formula, space group, functional, result
In7Si2O8, Fm-3m, PBEsol, unit cell volume (68 atoms) 1102 Å³
trigonal In2S3, P-3m1, PET-OMat-S+D3(BJ) (machine-learned potential), volume of the conventional unit cell 111.4 Å³; number of atoms in the cell 5
Ac2C2N, P4/nmm, r²SCAN+rVV10, unit-cell volume 198.7 Å³; number of atoms in the cell 10; volume per atom 19.87 Å³
AgCuIn4, C2/m, PET-OMat-S (machine-learned potential), unit cell volume (12 atoms) 266.0 Å³
ZnTe, F-43m, r2SCAN, unit cell volume (Z = 4) 229.0 Å³; volume per atom 28.62 Å³
Rh5Cu3, Cmmm, MACE-MPA-0 (machine-learned potential), cell volume (16 atoms) 216.0 Å³
BaSn3, P63/mmc, r2SCAN, volume of the unit cell (Z = 2) 258.6 Å³
Ag5Ge, R32, PBEsol, "volume of the conventional unit cell (hexagonal axes, Z = 3) 300.3 Å³"
Cu2ZnIn2S5, Cm, PBEsol, conventional cell volume (Z = 2) 409.0 Å³
Ti3VCrMnC, F-43m, r2SCAN, cell volume V 1536 Å³; number of atoms in the cell 112
In2AsSb, P3m1, PET-MAD-S 1.6 (machine-learned potential), volume of the conventional unit cell 126.4 Å³; number of formula units Z 1; volume per atom 31.59 Å³
Rb2TeO4, I4/mmm, SevenNet-0 (machine-learned potential), cell volume V 240.7 Å³; number of atoms in the cell 14